Simulation summary

According to r²SCAN, La6 Sc1 Zn2 (C2/m) has an E_hull of 38 meV per atom, a cohesive energy per atom of 3.53 eV/atom, a N(EF) of 1.09 per eV per atom, a bare linear specific-heat coefficient γb of 23.22 mJ/(mol K²) and a D_calc of 6.07 g/cm³. At the PBEsol+DMFT level, ScMo5 (P4/mmm) shows an electronic specific heat coefficient of 11.880 mJ/(mol K²). According to r²SCAN, Ca3 N6 U1 Zr2 (C2/m) has an E_hull of 0.0 meV per atom, a cohesive energy per atom of 6.03 eV/atom, a N(EF) of 0.26 per eV per atom, a bare linear specific-heat coefficient γb of 7.3 mJ/(mol K²), a D_calc of 6.29 g/cm³ and a formation energy per atom including spin-orbit coupling of -1.724 eV/atom. At the r²SCAN level, Mg1 O2 Zn1 (P3m1) shows a phonon entropy Sph(50 K) of 4.0 J/(mol K), a phonon entropy Sph(100 K) of 16.8 J/(mol K), a phonon entropy Sph(200 K) of 46.4 J/(mol K), a phonon entropy Sph(298 K) of 73.6 J/(mol K), a phonon entropy Sph(600 K) of 133.2 J/(mol K) and a phonon entropy Sph(1000 K) of 182.0 J/(mol K). According to r²SCAN, HfZrTa2Ge2 (I4mm) has an E_hull of 5 meV per atom, a cohesive energy per atom of 6.63 eV/atom, a N(EF) of 0.39 per eV per atom, a bare linear specific-heat coefficient γb of 5.52 mJ/(mol K²), a D_calc of 11.67 g/cm³ and a formation energy per atom including spin-orbit coupling of -0.674 eV/atom. At the PBEsol+DMFT level, Fe3Pt (P63/mmc) shows an electronic specific heat coefficient of 72.68 mJ/(mol K²). At the r2SCAN+rVV10 level, P2 Sr2 Zn1 (Cmc21) shows a phonon entropy Sph(50 K) of 19.0 J/(mol K), a phonon entropy Sph(100 K) of 59.0 J/(mol K), a phonon entropy Sph(200 K) of 125.5 J/(mol K), a phonon entropy Sph(298 K) of 170.5 J/(mol K), a phonon entropy Sph(600 K) of 255.0 J/(mol K) and a phonon entropy Sph(1000 K) of 318.0 J/(mol K). At the r2SCAN, harmonic level, S2 Sc2 Te1 (Fddd) shows an upper-to-lower edge frequency ratio of the lowest phonon band gap (r2SCAN, 1 if no gap) of 1, a DFT-r2SCAN zero point energy of 35.3 meV per atom and a phonon entropy at 298 K calculated with r2SCAN of 153.5 J/(mol K). At the r²SCAN level, As2 Mn3 (C2/m) shows an E_hull of 31 meV per atom, a cohesive energy per atom of 3.48 eV/atom, a N(EF) of 0.30 per eV per atom, a bare linear specific-heat coefficient γb of 3.50 mJ/(mol K²) and a D_calc of 6.12 g/cm³. According to PBEsol+DMFT, C2 V1 W1 (P4/mmm) has an electronic specific heat coefficient of 5.928 mJ/(mol K²). According to r²SCAN, Cu6 Mn1 Se8 Ta1 (F-43m) has a heat capacity Cv at 50 K of 136 J/(mol K), a heat capacity Cv at 100 K of 267 J/(mol K), a heat capacity Cv at 200 K of 355 J/(mol K), a heat capacity Cv at 298 K of 378 J/(mol K), a heat capacity Cv at 600 K of 394 J/(mol K) and a heat capacity Cv at 1000 K of 397 J/(mol K). According to r²SCAN, Mo1 Sn4 Ti1 (I4/mcm) has an E_hull of 27 meV per atom, a cohesive energy per atom of 3.99 eV/atom, a N(EF) of 0.32 per eV per atom, a bare linear specific-heat coefficient γb of 4.50 mJ/(mol K²), a D_calc of 7.90 g/cm³ and a formation energy per atom including spin-orbit coupling of -0.098 eV/atom. At the r²SCAN level, Ga3 Ni12 Sn1 (P4/mmm) shows an E_hull of 8 meV per atom, a cohesive energy per atom of 4.46 eV/atom, a N(EF) of 0.56 per eV per atom, a bare linear specific-heat coefficient γb of 21.0 mJ/(mol K²), a D_calc of 9.35 g/cm³ and a formation energy per atom including spin-orbit coupling of -0.234 eV/atom. According to r²SCAN, Mg1 Pt2 Ta1 (P4/mmm) has a minimum optical phonon frequency ω_min at the Γ point (imaginary modes negative) of 89.19 cm-1, an average linear thermal expansion coefficient at 300 K of 9.844 ppm/K, a Grüneisen parameter at 300 K of 2.134, a Cp(300 K) of 96.88 J/(mol K) and an entropy S at T = 298.15 K of 139.60 J/(mol K). At the r²SCAN level, Ca2FePt3Ge4 (P-4m2) shows an E_hull of 38 meV per atom, a cohesive energy per atom of 4.84 eV/atom, a N(EF) of 0.40 per eV per atom, a bare linear specific-heat coefficient γb of 9.5 mJ/(mol K²), a D_calc of 9.09 g/cm³ and a formation energy per atom including spin-orbit coupling of -0.693 eV/atom. At the r²SCAN level, Pd5In3 with platinum occupying 6 out of 20 palladium sites shows a relative formation volume of -12.8 %, a heat of formation of -0.575 eV/atom and a formation energy relative to competing phases of 0.0092 eV/atom. At the r²SCAN level, Au2PdSn (I-4m2) shows an E_hull of 85 meV per atom, a cohesive energy per atom of 3.72 eV/atom, a N(EF) of 0.40 per eV per atom, a bare linear specific-heat coefficient γb of 3.72 mJ/(mol K²), a D_calc of 14.41 g/cm³ and a formation energy per atom including spin-orbit coupling of -0.164 eV/atom. According to r²SCAN, Pt6 Ta1 Zn1 (P4/mmm) has an E_hull of 0.0 meV per atom, a cohesive energy per atom of 6.08 eV/atom, a N(EF) of 0.49 per eV per atom, a bare linear specific-heat coefficient γb of 9.28 mJ/(mol K²), a D_calc of 19.36 g/cm³ and a formation energy per atom including spin-orbit coupling of -0.618 eV/atom. At the PBEsol, harmonic, at constant volume level, MgHg2Se3 (Imm2) shows an isochoric heat capacity at T = 298 K from harmonic lattice dynamics (DFT-PBEsol) of 143.4 J/(mol K). According to r²SCAN, Co3 La8 (R-3) has an E_hull of 94 meV per atom, a cohesive energy per atom of 4.11 eV/atom, a N(EF) of 0.91 per eV per atom, a bare linear specific-heat coefficient γb of 23.5 mJ/(mol K²) and a D_calc of 6.35 g/cm³. According to PBEsol, Ag2 Mg1 S4 Si1 (P-42m) has a minimum optical phonon frequency ω_min at the Γ point (imaginary modes negative) of 27.79 cm-1, an average linear thermal expansion coefficient at 300 K of 3.749 ppm/K, a Grüneisen parameter at 300 K of 0.437, a Cp(300 K) of 176.80 J/(mol K) and an entropy S at T = 298.15 K of 258.00 J/(mol K). According to r²SCAN, B3 Ni1 Ta1 (Cmcm) has an E_hull of 58 meV per atom, a cohesive energy per atom of 6.76 eV/atom, a N(EF) of 0.39 per eV per atom, a bare linear specific-heat coefficient γb of 4.65 mJ/(mol K²), a D_calc of 10.31 g/cm³ and a formation energy per atom including spin-orbit coupling of -0.515 eV/atom. At the r²SCAN level, Y2TaIr3 (P63/mmc) shows an E_hull of 0.0 meV per atom, a cohesive energy per atom of 7.17 eV/atom, a N(EF) of 0.63 per eV per atom, a bare linear specific-heat coefficient γb of 8.88 mJ/(mol K²), a D_calc of 13.83 g/cm³ and a formation energy per atom including spin-orbit coupling of -0.913 eV/atom. According to PBEsol+DMFT, Ge1 Hf2 Si1 Ti2 (P4mm) has an electronic specific heat coefficient of 14.292 mJ/(mol K²). According to r2SCAN+rVV10, Ba1 Mn1 Se2 (P21/c) has a heat capacity Cv at 50 K of 45.2 J/(mol K), a heat capacity Cv at 100 K of 75.6 J/(mol K), a heat capacity Cv at 200 K of 92.4 J/(mol K), a heat capacity Cv at 298 K of 96.4 J/(mol K), a heat capacity Cv at 600 K of 98.8 J/(mol K) and a heat capacity Cv at 1000 K of 99.6 J/(mol K). According to r2SCAN+rVV10, P1 Te1 Y2 (R-3m) has an E_hull of 15 meV per atom, a cohesive energy per atom of 5.51 eV/atom, a N(EF) of 0.37 per eV per atom, a bare linear specific-heat coefficient γb of 3.52 mJ/(mol K²), a D_calc of 5.44 g/cm³ and a formation energy per atom including spin-orbit coupling of -1.819 eV/atom. At the r²SCAN level, Au1 Ge1 La1 Zn2 (Imm2) shows an E_hull of 39 meV per atom, a cohesive energy per atom of 3.45 eV/atom, a N(EF) of 0.33 per eV per atom, a bare linear specific-heat coefficient γb of 3.90 mJ/(mol K²), a D_calc of 8.98 g/cm³ and a formation energy per atom including spin-orbit coupling of -0.621 eV/atom. According to PBEsol+DMFT, Mo1 Pt3 (Pm-3m) (-0.75% isotropic strain within the (001) plane) has an electronic specific heat coefficient of 22.124 mJ/(mol K²). According to r2SCAN+rVV10, Ba1 La5 P6 (C2/m) has an E_hull of 86 meV per atom, a cohesive energy per atom of 5.36 eV/atom, a N(EF) of 0.65 per eV per atom, a bare linear specific-heat coefficient γb of 18.2 mJ/(mol K²) and a D_calc of 4.91 g/cm³. According to r²SCAN, Ge10 Sc11 (I4/mmm) has a phonon entropy Sph(50 K) of 50 J/(mol K), a phonon entropy Sph(100 K) of 206 J/(mol K), a phonon entropy Sph(200 K) of 479 J/(mol K), a phonon entropy Sph(298 K) of 670 J/(mol K), a phonon entropy Sph(600 K) of 1023 J/(mol K) and a phonon entropy Sph(1000 K) of 1287 J/(mol K). At the r²SCAN level, Au4 Ba3 Sn2 (C2/m) shows an E_hull of 59 meV per atom, a cohesive energy per atom of 3.68 eV/atom, a N(EF) of 0.63 per eV per atom, a bare linear specific-heat coefficient γb of 13.41 mJ/(mol K²), a D_calc of 8.59 g/cm³ and a formation energy per atom including spin-orbit coupling of -0.751 eV/atom. According to r²SCAN, As1 Nd1 O1 Ru1 (P4/nmm) has an E_hull of 0.0 meV per atom, a N(EF) of 0.22 per eV per atom, a bare linear specific-heat coefficient γb of 2.08 mJ/(mol K²) and a D_calc of 7.96 g/cm³.